First-principles data

compound; symmetry; system; theory; remark; result
Cs₂RbTlO₃; C2/m; -; r²SCAN+rVV10 shifted to the HSE06 gap; -; "refractive index at long wavelengths 1.90; electronic permittivity 3.61; refractive index at 589 nm 1.98; birefringence at long wavelengths 0.105; birefringence at 589 nm 0.139; Abbe number 12"
GaVO₄; C2/m; -; r2SCAN; -; "elastic constant (C11) 277 GPa; elastic constant (C12) 173 GPa; elastic constant (C13) 102 GPa; elastic constant (C22) 321 GPa; elastic constant (C23) 104 GPa; elastic constant (C33) 180 GPa"
W₃C; R3̄c; -; r²SCAN, with independent particles; -; "film's extinction coefficient k at 365 nm 2.71; film's refractive index n at 365 nm 3.35"
BaSr₂In₉; R3̄m; -; r2SCAN; -; resistivity times mean free path along worst axis 18.5 ×10⁻¹⁶ Ω m²
TeSe3O; P1; electrons; HSE06 with spin–orbit coupling; -; "Seebeck coefficient at 900 K (doping 1e+18 per cm³) -728 μV/K; Seebeck coefficient at 900 K (doping 1e+19 per cm³) -530 μV/K; Seebeck coefficient at 900 K (doping 1e+20 per cm³) -333 μV/K; Seebeck coefficient at 900 K (doping 1e+21 per cm³) -141 μV/K"
Na₂ZnSn₂S₆; Fdd2; temp. 300 K; r²SCAN+rVV10; -; "cubic forces at classical thermal displacements percent of harmonic 20; four phonon percent of heat carrying phonons scattering 29; tunnelling percent of conductivity 45"
LaY3Ag2; P4/mmm; -; PBEsol; -; "density of states within about 0.2 eV of the Fermi level 1.155 states/eV per atom; shear modulus (Hill average) 27.02 GPa; Young's modulus (Hill average) 68.80 GPa; elastic constant C11 82.78 GPa; elastic constant C12 37.70 GPa; elastic constant C13 36.97 GPa"
KRhHfS₃; P2₁/m; -; r2SCAN; -; "permittivity at 633 nm (ε1) 4.8; permittivity at 633 nm (ε2) 2.7"
chalcopyrite ZnGeAs2; I-42d; Li on Zn's site, in the growth that favours it most; r²SCAN with HSE06 band edges; -; "formation energy with Fermi level at valence band top (charge 0) 0.74 eV; formation energy with Fermi level at valence band top (charge -1) 0.75 eV"
HfNH; F4̄3m; -; HSE06; -; formation energy -1.3 eV/atom
K₂LiRhBr₆; P3̄m1; -; r²SCAN+rVV10 shifted to the HSE06 gap; -; "refractive index at long wavelengths 1.95; electronic permittivity 3.78; refractive index at 589 nm 2.03; birefringence at long wavelengths 0.022; birefringence at 589 nm 0.035; Abbe number 13"
Pd₃Cu₄Ag; I4/mmm; -; r2SCAN; -; "interband ε2 (0.5 eV) 20; interband ε2 (0.75 eV) 29; interband ε2 (1 eV) 40; interband ε2 (1.25 eV) 34; interband ε2 (1.5 eV) 26; interband ε2 (2 eV) 16"
ZrIrP; P2₁/m; -; r2SCAN; -; "colour CIELAB (L*) 77; colour CIELAB (a*) -1; colour CIELAB (b*) 2; colour CIELAB (C*) 2"
Fd-3m LaPt2(111) on P3221 SiO2(10-10); -; -; r²SCAN+rVV10; -; shortest distance across 2.28 Å
Sr₂Zn₅Sn₃; Cmm2; Ba_Sr (next to 4 Sn and 12 Zn), site fraction 1/6; BEEF-vdW; -; density of states within about 0.4 eV of the Fermi level 0.298 states/eV per atom
Rb₂AuO₂; I4/mmm; -; r²SCAN+rVV10; -; bulk modulus 32 GPa
P-3m1 TiSe2(0001) on Fm-3m Cu(110), fit 2; -; -; r²SCAN+rVV10; -; "work of separation 1.41 J/m²; shortest distance across 2.37 Å; contact potential 1.02 eV"
LiFeP₂O₇; P2₁; -; r²SCAN+U and HSE06; -; highest polar longitudinal frequency 1257 cm-1
NbMnGaC; P-3m1; -; r²SCAN with spin–orbit coupling; -; "magnetic anisotropy constant 0.36 MJ/m³; magnetic anisotropy energy 0.12 meV per magnetic atom; magnetic anisotropy field 1.6 T; magnetic hardness parameter 1.20; bound on the energy product 62 kJ/m³; spin magnetisation 0.56 T"
CdC₇H₂O₆·3H₂O; P1; -; r2SCAN; -; "energy above hull 148 meV/atom; cohesive energy 4.76 eV/atom; density 2.42 g/cm³"
Ba₂CaSnS₄; P2/m; -; r²SCAN+rVV10; -; "gap slope with pressure -110 meV/GPa; calculated gap slope with log volume 5.86 eV; calculated least direct gap slope with log volume 1.99 eV; hydrostatic bulk modulus 53.0 GPa"
Y₂CuAuAl₆; P4mm; -; r2SCAN; -; "resistivity rise at 300 K 0.37 % per K; resistivity at 77 K 2.4 μΩ cm; resistivity of 8nm wire along best of three axes at 300 K 38 μΩ cm; current weighted mean free path at 300 K 14 nm; Drude lifetime at 300 K 17 fs; electronic thermal conductivity by Wiedemann Franz at 300 K 47 W/(m K)"
Sc₆C₂PS₃; C2/m; -; r2SCAN; -; formation energy -1.7 eV/atom
CdInPS; R3m; Li_Cd; r²SCAN+rVV10 with HSE06 band edges; further charges may be stable; "transition level above valence band (0/-1) 0.28 eV; transition level below conduction band (0/-1) 1.30 eV"